DFT results

Compound & Space group & Method & Remark & Result \\
\hline
BiRbF$_6$ & R-3, rhombohedral & HSE & - & unit cell volume (hexagonal axes, 24 atoms) 661.4 Å³ \\
Y2NiGe2 & C2/m & GGA-PBEsol & - & unit-cell volume (Z = 4) 383.6 Å³ \\
PtEr$_6$I$_{10}$ & P-1, triclinic & r2SCAN+rVV10 & - & volume of the unit cell (17 atoms) 613.9 Å³ \\
Nb2Co3Pb & P63/mmc & GGA-PBE & - & unit-cell volume 179.3 Å³; number of formula units Z 2 \\
TaBrCl & P3m1, trigonal & DFT-LDA & doubtful: the cells may be in different spin or electronic states, so their differences needn't come from the stated change & conventional cell volume (3 atoms) 58.13 Å³ \\
Zn$_2$TaSb & I-4m2, tetragonal & r²SCAN & - & unit cell volume 135.5 Å³; number of formula units Z 2 \\
CaGeSi & R3m, rhombohedral & PET-OMAD-S (machine-learned potential) & - & cell volume (hexagonal axes, Z = 3) 203.0 Å³ \\
MoCs$_8$As$_{14}$O$_4$ & C2, monoclinic & r2SCAN+rVV10 & - & cell volume V 1818 Å³; number of atoms in the cell 54 \\
Ti$_2$WMoS$_8$ & P3m1, trigonal & PBE+D3(BJ) & - & conventional cell volume 213.2 Å³; number of formula units Z 1 \\
Ca$_2$Sb & I4/mmm, tetragonal & GGA-PBE & - & unit-cell volume (Z = 4) 386.2 Å³ \\
MnGeS3 & Cmcm & GGA-PBEsol & - & volume of the unit cell 339.3 Å³; number of atoms in the cell 20 \\
AgMgNaF$_6$ & P312, trigonal & SCAN & - & unit-cell volume (9 atoms) 115.2 Å³; volume per atom 12.80 Å³ \\
ZnTe & - & DFT-LDA & - & cell volume 216.7 Å³; number of formula units Z 4 \\
InNiY & P-62m, hexagonal & AM05 & - & unit-cell volume 175.2 Å³; number of atoms in the cell 9 \\
NiV2 & Fm-3m & GGA-PBEsol & - & volume of the unit cell (12 atoms) 167.5 Å³ \\
Sr$_4$Te$_3$ & R-3m, rhombohedral & r²SCAN & - & volume of the unit cell (hexagonal axes) 871.0 Å³; number of formula units Z 3; volume per atom 41.48 Å³ \\